First-principles data

We ran DFT (r2SCAN) on RbFeIO₆ (P312, trigonal) and found that its atomization energy per atom is 3.64 eV per atom, its calculated density is 4.28 g/cm³ and its E_form (SOC) is -0.995 eV per atom.

We ran AFQMC on silver gallium sulfide (AgGaS₂) (P4̄m2, tetragonal) and found that its atomization energy per atom is 3.580 eV per atom.